Computed values

According to GGA-PBEsol, C5 Nb8 (No. 166) has a cell volume (hexagonal axes) of 508.1 Å³, a number of atoms in the cell of 39 and a volume per atom of 13.03 Å³. According to revPBE, Hg1 Se1 Te1 Zn1 (No. 156) has a cell volume V of 126.4 Å³ and a number of atoms in the cell of 4. At the GGA-PBE level, Al2 B6 Mn1 (No. 166) shows a unit cell volume (hexagonal axes) of 218.7 Å³ and a number of atoms in the cell of 27. At the rigid-ion Morse (force field) level, O9 Sn1 Sr3 Ti2 (No. 164) shows a volume of the unit cell (15 atoms) of 187.7 Å³. According to r2SCAN+rVV10, A15 Nb3Pb has a unit cell volume (Z = 2) of 151.8 Å³ and a volume per atom of 18.98 Å³. At the GGA-PBEsol level, Al2 In1 P2 Sb1 (No. 8) shows a cell volume V of 295.0 Å³ and a number of formula units Z of 2. According to vdW-DF-cx, Mo1 S1 Te1 (No. 160) has a cell volume (hexagonal axes, 9 atoms) of 187.0 Å³. At the GGA-PBE level, Co9 P1 (No. 83) shows a unit cell volume of 107.8 Å³ and a number of atoms in the cell of 10. At the GGA-PBE level, Hf2ZrSiO8 (I-4m2) shows a unit cell volume of 296.0 Å³, a number of atoms in the cell of 24 and a volume per atom of 12.33 Å³. According to r²SCAN, simmonsite (Na2LiAlF6) has a volume of the unit cell of 206.8 Å³, a number of formula units Z of 2 and a volume per atom of 10.34 Å³. According to PET-MAD-S 1.6 (machine-learned potential), BaCaMgMoO6 (F-43m) has a unit-cell volume of 502.1 Å³ and a number of formula units Z of 4. At the GGA-PBEsol level, La2 Mn1 O6 Zn1 (No. 148) shows a cell volume V (hexagonal axes) of 347.2 Å³, a number of formula units Z of 3 and a volume per atom of 11.57 Å³. At the DFT-LDA level, Hf3AlB8 (P6/mmm) shows a conventional cell volume of 110.8 Å³ and a number of atoms in the cell of 12. At the r2SCAN+rVV10 level, SnGeSe2 (P21/c) shows a volume of the unit cell of 407.7 Å³, a number of formula units Z of 4 and a volume per atom of 25.48 Å³. At the PET-MAD-S 1.6 (machine-learned potential) level, Sn2Sb2Te5 (P1) shows a unit cell volume (Z = 1) of 306.5 Å³. At the PET-MAD-S 1.6+D3(BJ) (machine-learned potential) level, As1 Bi1 Cl2 Te2 (No. 8) shows a unit cell volume (Z = 4) of 727.5 Å³. According to HSE, Ag7 Pd1 (No. 225) has a cell volume V of 553.3 Å³ and a number of formula units Z of 4. At the r2SCAN+rVV10 level, In1 Sm2 Te1 (No. 63) shows a unit cell volume (Z = 4) of 479.7 Å³. According to r2SCAN+U, F1 Li1 Ni3 O3 (No. 123) has a unit cell volume of 72.16 Å³ and a number of formula units Z of 1. According to r²SCAN, N2 O1 Si2 (No. 36) has a conventional cell volume of 237.4 Å³ and a number of atoms in the cell of 20. At the r2SCAN+U level, Cu15Mg8NiO32 (C2/m) shows a volume of the unit cell (112 atoms) of 1236 Å³. According to GGA-PBEsol, Fe1 P1 V1 (No. 216) has a conventional cell volume (Z = 4) of 147.5 Å³. According to r²SCAN, bcc Sn has a unit cell volume (2 atoms) of 53.68 Å³. At the HSE level, Co4 Sn1 (No. 166) (remark: doubtful) shows a unit-cell volume (hexagonal axes) of 227.5 Å³, a number of atoms in the cell of 15 and a volume per atom of 15.17 Å³. At the r²SCAN level, O5 Ru1 Y2 (No. 62) shows a conventional cell volume of 414.1 Å³, a number of formula units Z of 4 and a volume per atom of 12.94 Å³. According to GGA-PBE, VCl2·2H2O (C2/m) has a unit cell volume (18 atoms) of 242.5 Å³ and a volume per atom of 13.47 Å³. At the r²SCAN level, O2 Zr1 (No. 61) shows a cell volume of 320.4 Å³ and a number of atoms in the cell of 24. According to r²SCAN, SrH2 (Fm-3m) has a unit cell volume of 199.7 Å³, a number of formula units Z of 4 and a volume per atom of 16.65 Å³. According to HSE12s, Au1 Ba1 H3 (No. 160) has a volume of the unit cell (hexagonal axes, 15 atoms) of 245.4 Å³. At the r²SCAN level, Zn1 Zr5 (No. 65) shows a unit cell volume of 258.1 Å³ and a number of atoms in the cell of 12. At the r2SCAN+U level, Bi1 Mn2 O6 Sn1 (No. 1) shows a unit cell volume (Z = 1) of 126.1 Å³. According to GGA-PBE, O4 Rh2 Zn1 (No. 227) has a conventional cell volume (Z = 8) of 639.8 Å³.